Calculated properties

* MoFe4Rh [F-43m]: r2SCAN mean atoms-in-molecules (AIM) basin volume for Mo 14.8 Å3, mean atoms-in-molecules (AIM) basin volume for Fe 11.0 Å3, mean atoms-in-molecules (AIM) basin volume for Rh 16.8 Å3